FeSi2 in Fm-3m by WC → lowest optical-branch frequency at the BZ center (negative for an imaginary mode) 305.5 cm⁻¹
Li5PTe in P4/mmm by PET-OMat-S (machine-learned potential) → c44 42.84 GPa, Poisson's ratio νH in the Hill approximation 0.168, longitudinal sound velocity vl (polycrystalline) 5.167 km/s, transverse sound velocity vt of the polycrystalline aggregate 3.263 km/s, elastic Debye temperature θD 415.1 K
CaCuAs in P6_3/mmc by r²SCAN + spin-orbit coupling (remark: The undoped crystal's own electrons and holes change the coefficient by 10 μV/K or more up to 10¹⁹ per cm³ at 300 K, up to 10¹⁹ at 600 K and up to 10²⁰ at 900 K, and the second set's often at heavier doping and lower temperature too. Those values hang on the gap, and on giving electrons and holes the same relaxation time. r2SCAN usually makes a gap too narrow. HSE06 gives these bands a gap of 0.48 eV) → thermopower S (undoped, T = 300 K) 71 uV/K, thermopower S (undoped, T = 600 K) 56 uV/K, thermopower S (undoped, T = 900 K) 47 uV/K
Ti2Si in I4/mcm by r2SCAN meta-GGA → αa (300 K) 6.1 ×10⁻⁶ K⁻¹, b-axis CTE at 300 K 6.1 ×10⁻⁶ K⁻¹, lattice thermal expansion coefficient (1/c)(dc/dT) at 300 K 10.4 ×10⁻⁶ K⁻¹
CrB-type niobium monoboride by r2SCAN meta-GGA → average linear thermal expansivity at T = 300 K 5.0 ×10⁻⁶ K⁻¹, average linear CTE (300–1000 K) 6.2 ×10⁻⁶ K⁻¹, coefficient of thermal expansion at 300 K in the full quasiharmonic approximation 5.1 ×10⁻⁶ K⁻¹, mean Gruneisen coefficient γ(300 K) 1.50, isochoric temperature derivative of pressure at 300 K 4.0 MPa/K, relative volume increase due to zero-point motion 0.57 % of volume [expt.: linear thermal expansion coefficient = 12.9 10⁻⁶/K (300 to 1300 K)]
VMnIrNi in Pmmm by WC (remark: doubtful) → DOS near EF (about ±0.2 eV) 0.930 states/eV per atom, average band velocity magnitude at EF 2.954 10⁵ m/s, spin polarization around the Fermi energy -0.61 %, maximum site-projected spin moment 2.423 Bohr magnetons
AgCu3F9 in P2_1/m by r2SCAN meta-GGA → local magnetic moment on Ag 0.12 Bohr magnetons
monoclinic Y4Al2O9 by r2SCAN meta-GGA → distance between the nearest aluminum and oxygen atoms 1.74 Å, distance between the nearest yttrium and oxygen atoms 2.20 Å
TlSbO4 in Cmmm, (100) surface, 10.3 Å film by r2SCAN meta-GGA → work function 7.1 eV
TlPt2Se3 in P-3m1 by r²SCAN+rVV10 → atomic volume 23 Å³ per atom
AlMo4N5 in Cm by r2SCAN meta-GGA → largest site-resolved magnetic moment 0.28 Bohr magnetons, magnetisation μ0M 0.00 T, modulus of the electron spin polarization P(EF) 5 %, energy by which FM order is favored over the best competing order -12 meV per magnetic atom
YIr2GaSi in P4/nmm by r2SCAN meta-GGA → calculated VBM–CBM gap 0.0 eV
BaMo2O5(SeO3)2 in Cmc2_1 by r2SCAN meta-GGA → C11 146 GPa, C12 49.2 GPa, C13 49.5 GPa, C22 64.9 GPa, C23 29.0 GPa, C33 68.7 GPa
C6HN2OS4 in Fdd2 by r²SCAN+rVV10 → reflectance (λ = 450 nm) 17 %, reflectance (λ = 550 nm) 28 %, reflectance (λ = 633 nm) 34 %, reflectance (λ = 650 nm) 34 %
Bi(HSeO3)(SeO3) in Cc, Cl on O's site, site 4a at 0.24 0.23 0.13, in the growth that favours it most by r²SCAN+rVV10 with HSE06 band edges → E_form (EF at midgap) 1.64 eV
LaRh2GeSb in P4/nmm by r2SCAN meta-GGA → avg. Bader charge (La) 1.58 e, avg. Bader charge (Rh) -0.78 e, avg. Bader charge (Ge) 0.00 e, avg. Bader charge (Sb) -0.01 e